Computed values

Task: estimate the r2SCAN meta-GGA result for FrCuO2 (Cmcm).
Answer: formation energy from the elements -1.10 eV per atom

Q: What does PET-MAD-S 1.6 (machine-learned potential) give for ZrTiN (Cmmm, no. 65)?
A: The formation energy from the elements is -1.43 eV per atom.

Task: estimate the r²SCAN+rVV10 result for a random alloy of In0.896Ga0.104Se (P-6m2).
Answer: formation energy from the elements -0.65 eV per atom

Q: What does r²SCAN+U give for Li₆BaHf₂Ti₆O₂₀ (R-3, no. 148)?
A: The formation energy from the elements is -3.13 eV per atom.

Q: What does r2SCAN meta-GGA give for Pu₂OCl₃ (C2/m, no. 12)?
A: The formation energy from the elements is -2.71 eV per atom.

Task: estimate the r²SCAN+U result for Rb3CePu2O9 (Cm).
Answer: formation energy from the elements -2.77 eV per atom

Q: What does r²SCAN+U+rVV10 give for V3SeI7 (P1)?
A: The formation energy from the elements is -0.58 eV per atom.

Q: What does r2SCAN meta-GGA give for K2AcNpO6 (P21/c)?
A: The formation energy from the elements is -2.81 eV per atom.

Q: What does SevenNet-l3i5 (machine-learned potential) give for RbNaZnO2 (I4mm)?
A: The formation energy from the elements is -1.19 eV per atom.

Task: estimate the r2SCAN meta-GGA result for Zn4FeSe5 (R3m).
Answer: formation energy from the elements -0.73 eV per atom

Q: What does r2SCAN meta-GGA give for Mn₄Pd₅Ag (Pmmm, no. 47)?
A: The formation energy from the elements is -0.47 eV per atom.

Q: What does r2SCAN meta-GGA give for Y₂AgSi₂ (C2/m, no. 12)?
A: The formation energy from the elements is -0.70 eV per atom.

Task: estimate the r²SCAN+rVV10 result for HgIn₂Se₃ (C2/m, no. 12).
Answer: formation energy from the elements -0.51 eV per atom

Task: estimate the r2SCAN meta-GGA result for VFeRu (P-3m1, no. 164).
Answer: formation energy from the elements -0.20 eV per atom

Task: estimate the r2SCAN meta-GGA result for L10 MnRh (P4/mmm, no. 123).
Answer: formation energy from the elements -0.42 eV per atom

Q: What does r2SCAN meta-GGA give for HgNi₂S₃ (P-3m1, no. 164)?
A: The formation energy from the elements is -0.40 eV per atom.